Simulation summary

Formula & Symmetry & Case & Functional & Remark & Result \\
\hline
HgBe$_{2}$Te$_{3}$ (mercury beryllium telluride) & #44 & hydrogen interstitial & r2SCAN+rVV10, against HSE06's band edges & - & donor transition level below the conduction band minimum 1.29 eV; acceptor CTL w.r.t. VBM 0.61 eV; energy separation between the deepest defect level and the nearest band edge 0.61 eV; formation energy of H_i⁺ at the VBM 1.31 eV \\
InAlN2 & Pna21 & interstitial Cu & a hydrogen-like model (on r2SCAN's band mass) & a hydrogen-like estimate & donor transition level below the conduction band minimum 0.03 eV \\
fergusonite YNbO4 & C2/c & interstitial Co & r2SCAN, against HSE06's band edges & - & donor transition level below the conduction band minimum 0.71 eV; acceptor CTL w.r.t. VBM 5.00 eV; energy separation between the deepest defect level and the nearest band edge 2.51 eV \\
β-silicon carbide & - & nickel atom occupying a silicon lattice site & r2SCAN, against HSE06's band edges & - & donor transition level below the conduction band minimum 1.32 eV; energy separation between the deepest defect level and the nearest band edge 0.91 eV \\
rhombohedral BiAlO3 & R3c & interstitial Mn & r2SCAN, against HSE06's band edges & - & donor transition level below the conduction band minimum 0.04 eV; energy separation between the deepest defect level and the nearest band edge 1.56 eV \\
B3AsP2 & Cmc21 & interstitial H & r2SCAN, against HSE06's band edges & - & donor transition level below the conduction band minimum 1.14 eV; acceptor CTL w.r.t. VBM 0.67 eV; energy separation between the deepest defect level and the nearest band edge 0.67 eV; formation energy of H_i⁺ at the VBM 2.64 eV \\
La$_{3}$Ga$_{5}$O$_{12}$ (lanthanum gallium garnet) & #230 & phosphorus interstitial & r2SCAN, against HSE06's band edges & - & donor transition level below the conduction band minimum 0.94 eV; acceptor CTL w.r.t. VBM 3.83 eV; energy separation between the deepest defect level and the nearest band edge 2.34 eV \\